First-principles data

We ran DFT (r2SCAN) on ScMgAg2 (space group Fm-3m) and found that its average volume per atom is 18.9 Å³/atom.
When an isolated Cu impurity in monoclinic Al₈Mo₃ (space group C2/m, #12) is calculated with DFT (r2SCAN) (remark: it replaces Al), the enthalpy of solution at saturation is 0.55 eV and the volume change is -4.1 Å³ per solute atom.
When orthorhombic WMgCa₂N₄ (space group Pmn2₁, #31) is calculated with DFT (r2SCAN), the Kurtz–Perry effective second-harmonic generation coefficient dKP is 2.39 pm/V, the d_max for E(2ω) ∥ E(ω) is 2.95 pm/V and the Miller's rule coefficient Δ is 0.048 pm/V.
When MgTiPd2Sb2 (space group I-42d) is calculated with r2SCAN shifted to the HSE06 gap, the calculated onset–gap separation (E_onset − E_gap) is 0.37 eV, the photon energy at which the direct absorption coefficient reaches 10 μm⁻¹ is 1.24 eV, the linear absorption coefficient (direct transitions, 589 nm) is 47 per μm and the ideal solar cell efficiency for a 0.5 μm thick absorber with direct absorption only is 16.2 %.